Ca3SrIrO6 [R-3c], random substitutional alloy
functional: r2SCAN meta-GGA
mixing energy: 9.1 meV/atom
interaction parameter: 0.134 eV per shared site
net spin moment: 0.09 μB/atom
density: 5.65 g/cm³
volume above Vegard's law: 0.3 %

CuGa0.625B0.375S2 [I-42d], random substitutional alloy
functional: r2SCAN meta-GGA
mixing energy: 29.9 meV/atom
interaction parameter: 0.510 eV per shared site
density: 4.33 g/cm³
volume above Vegard's law: 0.1 %

Sc0.108Y0.892N [Fm-3m], random substitutional alloy
functional: r2SCAN meta-GGA
mixing energy: 23.9 meV/atom
interaction parameter: 0.497 eV per shared site
density: 5.69 g/cm³
volume above Vegard's law: 0.3 %

Cu0.625Ag0.375AlTe2 [I-42d], random substitutional alloy
functional: r2SCAN+rVV10
mixing energy: 5.6 meV/atom
interaction parameter: 0.096 eV per shared site
density: 5.34 g/cm³
volume above Vegard's law: -0.1 %

Hg0.886Mg0.114Te [F-43m], random substitutional alloy
functional: r2SCAN+rVV10
mixing energy: 5.2 meV/atom
interaction parameter: 0.103 eV per shared site
density: 7.40 g/cm³
volume above Vegard's law: 0.0 %

Hf0.875Zr0.125SiO4 [I41/amd], random alloy
functional: r2SCAN meta-GGA
mixing energy: 0.1 meV/atom
interaction parameter: 0.004 eV per shared site
density: 6.65 g/cm³
volume above Vegard's law: 0.0 %

Gd0.5Ca0.5TiO3 [Pnma], random alloy
functional: r2SCAN+U
mixing energy: -3.0 meV/atom
interaction parameter: -0.059 eV per shared site
net spin moment: 0.60 μB/atom
density: 5.60 g/cm³
volume above Vegard's law: 0.2 %

In0.883Al0.117N [P63mc], random substitutional alloy
functional: r2SCAN meta-GGA
mixing energy: 23.6 meV/atom
interaction parameter: 0.459 eV per shared site
density: 6.61 g/cm³
volume above Vegard's law: -0.2 %

Y0.25La0.75B6 [Pm-3m], random substitutional alloy
functional: r2SCAN meta-GGA
mixing energy: 1.2 meV/atom
interaction parameter: 0.046 eV per shared site
density: 4.49 g/cm³
volume above Vegard's law: 0.0 %

PbTe0.743S0.257 [Fm-3m], random alloy
functional: r2SCAN+rVV10
mixing energy: 26.4 meV/atom
interaction parameter: 0.276 eV per shared site
density: 7.98 g/cm³
volume above Vegard's law: 0.8 %

Ta0.722Mo0.278Si2 [P6222], random substitutional alloy
functional: r2SCAN meta-GGA
mixing energy: 9.8 meV/atom
interaction parameter: 0.146 eV per shared site
density: 8.38 g/cm³
volume above Vegard's law: 0.0 %

Cu2ZnSn0.25Ge0.75S4 [Pmn21], random alloy
functional: r2SCAN meta-GGA
mixing energy: 2.5 meV/atom
interaction parameter: 0.107 eV per shared site
density: 4.46 g/cm³
volume above Vegard's law: 0.0 %

Co0.492Pt0.508 [Fm-3m], random substitutional alloy
functional: r2SCAN meta-GGA
mixing energy: -77.6 meV/atom
interaction parameter: -0.311 eV per shared site
net spin moment: 1.16 μB/atom
density: 15.86 g/cm³
volume above Vegard's law: 3.4 %

Bi1.933B0.067Te3 [R-3m], random substitutional alloy
functional: r2SCAN+rVV10
remark: The cell didn't keep the structure that is given, since its atoms moved up to 1.2 Å from their sites, so its values are those of a distorted form
mixing energy: -3.3 meV/atom
interaction parameter: -0.255 eV per shared site
density: 7.50 g/cm³
volume above Vegard's law: 1.1 %

AgAlS0.208Se1.792 [I-42d], random substitutional alloy
functional: r2SCAN meta-GGA
mixing energy: 2.0 meV/atom
interaction parameter: 0.042 eV per shared site
density: 4.85 g/cm³
volume above Vegard's law: -0.1 %

Hf0.5Zr0.5Se3 [P21/m], random alloy
functional: r2SCAN+rVV10
mixing energy: 0.0 meV/atom
interaction parameter: 0.000 eV per shared site
density: 6.47 g/cm³
volume above Vegard's law: 0.1 %